First-principles data

Ba8RhPd2Ag (P2/m, #10) / r2SCAN meta-GGA / field gradient Vzz (Ag): 4.61 ×10²¹ V/m² / field gradient's asymmetry (Ag): 0.57
NiRhB (C2/m, #12) / r2SCAN meta-GGA / field gradient Vzz (B): -0.35 ×10²¹ V/m² / field gradient's asymmetry (B): 0.16 / quadrupole coupling size (B): 0.345 MHz / highest NQR line (B): 0.173 MHz
Rb2ThI4Cl2 (C2/m, #12) / r2SCAN+rVV10 / field gradient Vzz (Cl): 2.40 ×10²¹ V/m² / field gradient's asymmetry (Cl): 0.84 / quadrupole coupling size (Cl): 4.75 MHz / highest NQR line (Cl): 2.64 MHz
Rb2NaInP2 (Ibam, #72) / r2SCAN+rVV10 / field gradient Vzz (Rb): -2.56 ×10²¹ V/m² / field gradient's asymmetry (Rb): 0.13 / quadrupole coupling size (Rb): 8.26 MHz / highest NQR line (Rb): 4.14 MHz / field gradient Vzz (Na): 0.98 ×10²¹ V/m² / field gradient's asymmetry (Na): 0.21
SrZrSb (P4/nmm, #129) / r2SCAN+rVV10 / field gradient Vzz (Sr): -2.70 ×10²¹ V/m² / field gradient's asymmetry (Sr): 0.00 / quadrupole coupling size (Sr): 19.9 MHz / highest NQR line (Sr): 3.32 MHz / field gradient Vzz (Zr): 3.12 ×10²¹ V/m² / field gradient's asymmetry (Zr): 0.03
NiRu2Al3 (Cmmm, #65) / r2SCAN meta-GGA / field gradient Vzz (Ni): 1.78 ×10²¹ V/m² / field gradient's asymmetry (Ni): 0.57 / quadrupole coupling size (Ni): 6.98 MHz / highest NQR line (Ni): 3.67 MHz / field gradient Vzz (Ru): -1.71 ×10²¹ V/m² / field gradient's asymmetry (Ru): 0.13
Au8Zn (Immm) / r2SCAN meta-GGA / field gradient Vzz (Zn): -0.36 ×10²¹ V/m² / field gradient's asymmetry (Zn): 0.27 / quadrupole coupling size (Zn): 1.07 MHz / highest NQR line (Zn): 0.315 MHz
LaHg3 (P6_3/mmc, #194) / r2SCAN meta-GGA / field gradient Vzz (La): 2.44 ×10²¹ V/m² / field gradient's asymmetry (La): 0.00 / quadrupole coupling size (La): 12.2 MHz / highest NQR line (La): 2.60 MHz
2-manganese tetraphosphide / r2SCAN meta-GGA / field gradient Vzz (Mn): -6.61 ×10²¹ V/m² / field gradient's asymmetry (Mn): 0.56 / quadrupole coupling size (Mn): 52.8 MHz / highest NQR line (Mn): 15.0 MHz
Sr2Pt2Ga (Immm) / r2SCAN meta-GGA / field gradient Vzz (Sr): -6.49 ×10²¹ V/m² / field gradient's asymmetry (Sr): 0.49 / quadrupole coupling size (Sr): 47.9 MHz / highest NQR line (Sr): 7.82 MHz / field gradient Vzz (Ga): 8.65 ×10²¹ V/m² / field gradient's asymmetry (Ga): 0.36
Sc3Ag4Al2 (C2/m, #12) / r2SCAN meta-GGA / field gradient Vzz (Al): 3.77 ×10²¹ V/m² / field gradient's asymmetry (Al): 0.15 / quadrupole coupling size (Al): 13.4 MHz / highest NQR line (Al): 3.99 MHz
MnCu5 (C2/m, #12) / r2SCAN meta-GGA / field gradient Vzz (Mn): 1.36 ×10²¹ V/m² / field gradient's asymmetry (Mn): 0.38 / quadrupole coupling size (Mn): 10.9 MHz / highest NQR line (Mn): 3.18 MHz
YScMg (I4mm, #107) / r2SCAN meta-GGA / field gradient Vzz (Mg): -0.28 ×10²¹ V/m² / field gradient's asymmetry (Mg): 0.00 / quadrupole coupling size (Mg): 1.33 MHz / highest NQR line (Mg): 0.399 MHz
Ag4AuTe5 (I4/m) / r2SCAN+rVV10 / field gradient Vzz (Ag): 2.95 ×10²¹ V/m² / field gradient's asymmetry (Ag): 0.48
Tl3PbZn2F9 (P-3m1, #164) / r2SCAN meta-GGA / field gradient Vzz (Pb): -11.7 ×10²¹ V/m² / field gradient's asymmetry (Pb): 0.00 / field gradient Vzz (Zn): 0.77 ×10²¹ V/m² / field gradient's asymmetry (Zn): 0.00 / quadrupole coupling size (Zn): 2.26 MHz / highest NQR line (Zn): 0.679 MHz
TiCu3 (Pmmn, #59) / r2SCAN meta-GGA / field gradient Vzz (Ti): 2.21 ×10²¹ V/m² / field gradient's asymmetry (Ti): 0.71 / quadrupole coupling size (Ti): 13.2 MHz / highest NQR line (Ti): 2.68 MHz
AgBi2O3F (P2_1/m, #11) / r2SCAN+rVV10 / field gradient Vzz (Ag): -17.9 ×10²¹ V/m² / field gradient's asymmetry (Ag): 0.04 / field gradient Vzz (F): -2.40 ×10²¹ V/m² / field gradient's asymmetry (F): 0.22
Zr2TiNi3PdAs4 (Pm, #6) / r2SCAN meta-GGA / field gradient Vzz (Ti): -1.87 ×10²¹ V/m² / field gradient's asymmetry (Ti): 0.44 / quadrupole coupling size (Ti): 11.2 MHz / highest NQR line (Ti): 2.34 MHz
La2CoIr3Ge4 (P-4m2) / r2SCAN meta-GGA / field gradient Vzz (La): 4.29 ×10²¹ V/m² / field gradient's asymmetry (La): 0.55 / quadrupole coupling size (La): 21.4 MHz / highest NQR line (La): 4.44 MHz / field gradient Vzz (Co): -1.98 ×10²¹ V/m² / field gradient's asymmetry (Co): 0.00
RbNa3WO5 (C2/m, #12) / r2SCAN meta-GGA / field gradient Vzz (Rb): -2.86 ×10²¹ V/m² / field gradient's asymmetry (Rb): 0.39 / quadrupole coupling size (Rb): 9.24 MHz / highest NQR line (Rb): 4.74 MHz / field gradient Vzz (W): -36.3 ×10²¹ V/m² / field gradient's asymmetry (W): 0.49
CaNiGaSi (R3m, #160) / r2SCAN meta-GGA / field gradient Vzz (Si): 4.87 ×10²¹ V/m² / field gradient's asymmetry (Si): 0.00
CaCo2GeC (Cmcm, #63) / r2SCAN meta-GGA / field gradient Vzz (Ca): -1.32 ×10²¹ V/m² / field gradient's asymmetry (Ca): 0.28 / quadrupole coupling size (Ca): 1.30 MHz / highest NQR line (Ca): 0.277 MHz / field gradient Vzz (Co): 5.80 ×10²¹ V/m² / field gradient's asymmetry (Co): 0.42
RhCu3Ga3 (P63/m) / r2SCAN meta-GGA / field gradient Vzz (Rh): 2.04 ×10²¹ V/m² / field gradient's asymmetry (Rh): 0.00 / field gradient Vzz (Cu): 1.50 ×10²¹ V/m² / field gradient's asymmetry (Cu): 0.89 / quadrupole coupling size (Cu): 7.97 MHz / highest NQR line (Cu): 4.48 MHz
KMo2O2Cl6 (C2/m, #12) / r2SCAN+U+rVV10 / field gradient Vzz (K): 0.59 ×10²¹ V/m² / field gradient's asymmetry (K): 0.62 / quadrupole coupling size (K): 0.864 MHz / highest NQR line (K): 0.458 MHz / field gradient Vzz (Mo): -16.3 ×10²¹ V/m² / field gradient's asymmetry (Mo): 0.24
LiCO2Br (Pmmn, #59) / r2SCAN+rVV10 / field gradient Vzz (O): 7.41 ×10²¹ V/m² / field gradient's asymmetry (O): 0.01 / quadrupole coupling size (O): 4.59 MHz / highest NQR line (O): 1.38 MHz / field gradient Vzz (Br): -4.45 ×10²¹ V/m² / field gradient's asymmetry (Br): 0.53
SrCa2GeO (P4/mmm) / r2SCAN meta-GGA / field gradient Vzz (Sr): -6.32 ×10²¹ V/m² / field gradient's asymmetry (Sr): 0.00 / quadrupole coupling size (Sr): 46.6 MHz / highest NQR line (Sr): 7.77 MHz / field gradient Vzz (Ca): -4.20 ×10²¹ V/m² / field gradient's asymmetry (Ca): 0.02
Gd2PtAl4Ge2 (I4/mmm) / r2SCAN meta-GGA / field gradient Vzz (Gd): 2.92 ×10²¹ V/m² / field gradient's asymmetry (Gd): 0.05 / quadrupole coupling size (Gd): 89.7 MHz / highest NQR line (Gd): 44.9 MHz / field gradient Vzz (Al): 3.70 ×10²¹ V/m² / field gradient's asymmetry (Al): 0.67
Li4ScPu3Se8 (R-3m) / r2SCAN meta-GGA / field gradient Vzz (Sc): -0.121 ×10²¹ V/m² / field gradient's asymmetry (Sc): 0.00 / quadrupole coupling size (Sc): 0.642 MHz / highest NQR line (Sc): 0.138 MHz
La2Ag2O2TeSe (P4mm, #99) / r2SCAN meta-GGA / field gradient Vzz (Te): 20.6 ×10²¹ V/m² / field gradient's asymmetry (Te): 0.00 / field gradient Vzz (Se): 6.80 ×10²¹ V/m² / field gradient's asymmetry (Se): 0.00
CsAgPu2S4 (Cmcm) / r2SCAN+rVV10 / field gradient Vzz (Cs): -3.58 ×10²¹ V/m² / field gradient's asymmetry (Cs): 0.50 / quadrupole coupling size (Cs): 0.297 MHz / highest NQR line (Cs): 0.062 MHz / field gradient Vzz (Ag): -4.18 ×10²¹ V/m² / field gradient's asymmetry (Ag): 0.06
Ca2LaRhO6 (P21/c) / r2SCAN meta-GGA / field gradient Vzz (Ca): -3.30 ×10²¹ V/m² / field gradient's asymmetry (Ca): 0.84 / quadrupole coupling size (Ca): 3.26 MHz / highest NQR line (Ca): 0.646 MHz / field gradient Vzz (La): -14.9 ×10²¹ V/m² / field gradient's asymmetry (La): 0.59
Cu3Fe2(SeO3)6 (P21/c) / r2SCAN+U / field gradient Vzz (Fe): 2.19 ×10²¹ V/m² / field gradient's asymmetry (Fe): 0.52